Calculated properties

orthorhombic Yb2PdGe6 (Cmce, no. 64) / DFT (r2SCAN) / unscreened free-electron (Drude) plasma energy: 2.21 eV / lowest of the three principal unscreened plasma energies: 1.83 eV / lowest-energy plasmon: 15.49 eV / solar absorptance α_s (opaque): 47 % / visible light transmission (VLT) through a 10 nm film: 20 % / width of the photon-energy range with hyperbolic dispersion: 0.00 eV
orthorhombic Mn2FePt5 (Cmmm, no. 65) / DFT (r2SCAN) / saturation magnetization: 0.46 T / degree of spin polarisation at the Fermi energy: 37 %